Computed values

VNbSSe₃ in P3m1 | LDA (VWN) | net magnetic moment μ 0.0 μ_B/atom
W₅V₃ in Im3̄m, substitutional Mo impurity at the W site (Mo_W) (next to 8 W), site fraction 1/20 | r²SCAN | lattice parameter along the a axis 6.190 Å | mean distance between the dopant and its 8 nearest neighbours 2.675 Å | relative change in volume per atom -0.125 %
AlGaCu₂Te₄ in I4̄2m | r²SCAN | electron effective mass m* 0.20 m_0
rhombohedral bismuth, Pb substitutional (Pb_Bi), site fraction 1/32 | PET-MAD-S 1.6 (machine-learned potential) | substitution energy E_sub 0.2 eV
InMnF₃ in Pm3̄m | r2SCAN+U shifted to the HSE06 gap | direct optical absorption onset E_onset at 10 μm⁻¹ 4.24 eV | α_direct at λ = 589 nm 0.00 per μm | ideal solar cell efficiency for a 0.5 μm thick absorber with direct absorption only 0.0 %
YbSe₂ in P4/nmm | r²SCAN | C11 118 GPa | C12 81.0 GPa | C13 31.0 GPa | C33 95.1 GPa | C44 21.0 GPa | C66 58.2 GPa
RhCuSi in P4/nmm | r²SCAN | ε_2^inter(3 eV) 16 | ε_2^inter(5 eV) 6.9
Pt₃RhMg₄ in P4/mmm | r²SCAN | ρλ product along the least favorable axis 22.3 ×10⁻¹⁶ Ω m²
Ni₄AsPO₈F₂ in P2₁/c, temperature: 300 | Boltzmann equation in PET-OMat, on a structure that the potential relaxed and DFT didn't | mean lattice thermal conductivity κ_L at 300 K (BTE, machine learning potential) 2.55 W/(m K) | largest principal value of the lattice thermal conductivity tensor at 300 K (machine learning interatomic potential, phonon BTE) 2.84 W/(m K) | κ_L along the lowest-κ direction at 300 K (MLIP, BTE) 2.25 W/(m K) | direction-averaged LTC in the isotopically pure limit at 300 K (MLP-based phonon BTE) 2.56 W/(m K) | mode-averaged relative phonon linewidth ⟨Γ/ω⟩ (MLFF + BTE, 300 K) 2.71 % | proportion of lattice thermal conductivity due to interband phonon tunnelling at 300 K (Boltzmann transport, machine-learned interatomic potential) 24.88 %
Ga₄LaSr₂ in Immm | r²SCAN | ε_2^inter(0.5 eV) 19 | ε_2^inter(0.75 eV) 20 | ε_2^inter(1 eV) 21 | ε_2^inter(1.25 eV) 19 | ε_2^inter(1.5 eV) 21 | ε_2^inter(2 eV) 16
ThGeS in I4/mmm | r²SCAN | λ at the reflectance dip 470 nm | R at the reflectance dip 37 %
Ti₃In gate electrode on a-SiO₂ | r²SCAN (remark: a learned potential made the glass) | effective gate work function φ_m,eff 3.985 eV | work function of the separated electrode 3.858 eV
MgEr₂ in I4/mmm | r²SCAN | shear modulus 25.3 GPa | E 63.9 GPa | Poisson's ratio ν 0.26 | mass density 7.00 g cm⁻³ | bulk modulus (K) 44.2 GPa | A_U 3.1
hexagonal barium titanium selenide | HSE06 with spin–orbit coupling | Seebeck coefficient α at 300 K without doping -58 μV/K | Seebeck coefficient α at 600 K without doping -34 μV/K | Seebeck coefficient α at 900 K without doping -11 μV/K
GaMgAgSe₃ in Cm, Se vacancy (V_Se), site at 0.5 0 0.72, multiplicity 2, Wyckoff letter a | DD-RSH-CAM | (0/+2) thermodynamic transition level above the valence band edge 0.64 eV | (0/+2) thermodynamic transition level below the conduction band edge 1.21 eV
SrCaCuSb2 in Cmc21 | r2SCAN+rVV10 | plasma energy 2.42 eV | r.m.s. Fermi speed 3.38 ×10⁵ m/s | λ × ρ_0 30.5 ×10⁻¹⁶ Ω m² | smallest intraband plasma frequency 1.63 eV | maximum plasma frequency 3.05 eV | electrical resistivity times electron mean free path (ρ·λ) for transport along the best axis 20.7 ×10⁻¹⁶ Ω m²
ZrCs₂Se₃ in Cmcm | HSE06 | calculated electronic band gap 2.1 eV
C-type yttrium oxide, substitutional Si impurity at the Y site paired with the Y vacancy (Si_Y–V_Y) | PBE0 (remark: the host may rearrange around Si_Y–v_Y(-4); Si_Y–v_Y(-4) may not be converged) | binding energy (positive = bound) for Si_Y⁻¹ + V_Y⁻³ → (Si_Y–V_Y)⁻⁴ 0.15 eV
η-AuSn4 in Ccce, +1.6% uniaxial strain along [100], other dimensions held | r²SCAN | lowest Γ-point phonon frequency excluding acoustic modes (imaginary reported as negative) 30.30 1/cm
AuPd₁₅Hf₄ in P4/mmm | r²SCAN | volume-specific absorption cross-section σ_abs/V of a small sphere in H₂O (400–700 nm) 8.1 μm²/μm³ | volume-specific absorption cross-section σ_abs/V of a small sphere in H₂O (700–1350 nm) 3.3 μm²/μm³
AlLi₂NaH₆ in R3 | r²SCAN | energy separation between the two highest valence bands 0.06 eV
Ni₂IrCoSi₄ in Pmm2 | PBEsol | formation enthalpy -0.6 eV/atom
TiBi₂PbO₆ in R3, same cell size and shape as PbBi₂ZrO₆ | B3PW91 | calculated electronic band gap 3.7 eV
Zn₂HgCdS₄ in I4̄ | LDA | lowest Γ-point phonon frequency excluding acoustic modes (imaginary reported as negative) 48.73 1/cm
Pnma PrScO3(001) on P42/mnm SnO2(100) | r2SCAN+rVV10 | separation work 2.58 J m⁻² | shortest interatomic distance across the interface 1.99 Å | interfacial dipole shift -2.83 eV
C15H13ClN2O2 in Cc | r2SCAN+rVV10 | energy above the hull (EAH) 256 meV per atom | atomisation energy per atom 5.06 eV/atom | mass density 1.49 g cm⁻³
Ca₃K₂Br₈ in C2/m | r2SCAN+rVV10 | conduction-band effective mass along b 0.37 m_0 | effective electron mass at 7° to the c direction 0.45 m_0 | m_e* (7° from a*) 0.49 m_0
RhMgB in P6₂22 | r²SCAN | mean net atomic charge of Mg from Bader analysis 1.60 e | mean net atomic charge of Rh from Bader analysis -1.19 e | mean net atomic charge of B from Bader analysis -0.42 e
Bi₂CaO₄ (0001) in R3̄m, terminated by Bi over O, from the bulk band edges | HSE06 | conduction band minimum below the vacuum level 1.8 eV
afwillite (Ca₃Si₂O₆(OH)₂·2H₂O) | r²SCAN | energy above the hull (EAH) 0.0 meV per atom | atomisation energy per atom 5.11 eV/atom | mass density 2.67 g cm⁻³; vs lab value: density 2.643 g/cm³ (afwillite, calculated from X-ray cell)
LiCm₂HO₃ in Immm | r²SCAN | net magnetic moment 0.00 μB per formula unit
SiSe₂(110)/KAlF₄(001) interface | r2SCAN+rVV10 | separation work 0.182 J m⁻² | shortest interatomic distance across the interface 2.86 Å | interfacial dipole shift 0.496 eV